## CsSbAsF7 [Cm]
r²SCAN results
total magnetic moment: 0.00 μB/formula unit

## NdBiO3 [R3c]
HSE06 results
remark: 4f moments left out
magnetic moment: 0.00 μB/formula unit